DFT results

| Crystal | Space group | System | Method | Result |
|---|---|---|---|---|
| AgNpTiS4 | Imma, No. 74 | - | r²SCAN | hull distance 32 meV atom⁻¹; cohesive energy (E_coh) 4.82 eV per atom; DOS at the Fermi level 0.27 per eV per atom; Sommerfeld parameter γ from the bare DOS at EF 4.41 mJ/(mol K²); ρ_calc 5.51 g cm⁻³; formation energy with SOC -1.399 eV per atom |
| Sc6Ru5Pt | Cmmm, No. 65 | - | r²SCAN | hull distance 0.0 meV atom⁻¹; cohesive energy (E_coh) 5.85 eV per atom; DOS at the Fermi level 0.54 per eV per atom; Sommerfeld parameter γ from the bare DOS at EF 15.2 mJ/(mol K²); ρ_calc 8.18 g cm⁻³; formation energy with SOC -0.734 eV per atom |
| Mo2CoNi | Pmm2, No. 25 | - | r²SCAN | hull distance 98 meV atom⁻¹; cohesive energy (E_coh) 5.08 eV per atom; DOS at the Fermi level 0.68 per eV per atom; Sommerfeld parameter γ from the bare DOS at EF 6.40 mJ/(mol K²); ρ_calc 9.95 g cm⁻³ |
| CoAu2NiIn | P3m1, No. 156 | - | PBEsol+DMFT | coefficient of the T-linear term in the electronic heat capacity 66.35 mJ/(mol K²) |
| Ti3IrPtIn3 | P-6, No. 174 | - | r²SCAN | hull distance 2 meV atom⁻¹; cohesive energy (E_coh) 4.88 eV per atom; DOS at the Fermi level 0.49 per eV per atom; Sommerfeld parameter γ from the bare DOS at EF 9.12 mJ/(mol K²); ρ_calc 10.16 g cm⁻³; formation energy with SOC -0.624 eV per atom |
| YMn2B6 | Immm, No. 71 | - | r²SCAN | hull distance 5 meV atom⁻¹; cohesive energy (E_coh) 5.87 eV per atom; DOS at the Fermi level 0.19 per eV per atom; Sommerfeld parameter γ from the bare DOS at EF 3.96 mJ/(mol K²); ρ_calc 5.34 g cm⁻³ |
| Ba3YZn4 | P4/mmm, No. 123 | - | r²SCAN | hull distance 86 meV atom⁻¹; cohesive energy (E_coh) 2.21 eV per atom; DOS at the Fermi level 0.62 per eV per atom; Sommerfeld parameter γ from the bare DOS at EF 11.68 mJ/(mol K²); ρ_calc 5.20 g cm⁻³ |
| BiCd2SbO6 | R3, No. 146 | - | r²SCAN | constant-volume heat capacity (Cv, 50 K) 50 J/(mol K); constant-volume heat capacity (Cv, 100 K) 104 J/(mol K); constant-volume heat capacity (Cv, 200 K) 172 J/(mol K); constant-volume heat capacity (Cv, 298 K) 205 J/(mol K); constant-volume heat capacity (Cv, 600 K) 236 J/(mol K); constant-volume heat capacity (Cv, 1000 K) 245 J/(mol K) |
| MgPd5Pt6 | Immm | - | r²SCAN | hull distance 22 meV atom⁻¹; cohesive energy (E_coh) 4.91 eV per atom; DOS at the Fermi level 1.49 per eV per atom; Sommerfeld parameter γ from the bare DOS at EF 42.1 mJ/(mol K²); ρ_calc 15.83 g cm⁻³; formation energy with SOC -0.218 eV per atom |
| Ti2ZrMoC4 | Pmmm, No. 47 | - | PBEsol+DMFT | coefficient of the T-linear term in the electronic heat capacity 8.152 mJ/(mol K²) |
| Zr2VAg | P4/mmm | - | r²SCAN | hull distance 51 meV atom⁻¹; cohesive energy (E_coh) 4.75 eV per atom; DOS at the Fermi level 0.78 per eV per atom; Sommerfeld parameter γ from the bare DOS at EF 7.40 mJ/(mol K²); ρ_calc 7.23 g cm⁻³ |
| NaBr2F8 | I422 | - | r²SCAN | hull distance 76 meV atom⁻¹; cohesive energy (E_coh) 2.26 eV per atom; DOS at the Fermi level 0.98 per eV per atom; Sommerfeld parameter γ from the bare DOS at EF 25.4 mJ/(mol K²); ρ_calc 3.19 g cm⁻³ |
| La2NiAg | P4/mmm, No. 123 | - | PBEsol+DMFT | coefficient of the T-linear term in the electronic heat capacity 11.816 mJ/(mol K²) |
| Pd12AuSn3 | P4/mmm, No. 123 | - | r²SCAN | hull distance 21 meV atom⁻¹; cohesive energy (E_coh) 4.28 eV per atom; DOS at the Fermi level 0.75 per eV per atom; Sommerfeld parameter γ from the bare DOS at EF 28.2 mJ/(mol K²); ρ_calc 11.94 g cm⁻³; formation energy with SOC -0.377 eV per atom |
| Y2CuAg | P4/mmm | - | r²SCAN | hull distance 29 meV atom⁻¹; cohesive energy (E_coh) 4.00 eV per atom; DOS at the Fermi level 0.56 per eV per atom; Sommerfeld parameter γ from the bare DOS at EF 5.24 mJ/(mol K²); ρ_calc 6.47 g cm⁻³ |
| CoPtSi(110) | F-43m, No. 216 | 7.7 Å film | PBEsol+DMFT | coefficient of the T-linear term in the electronic heat capacity 25.167 mJ/(mol K²) |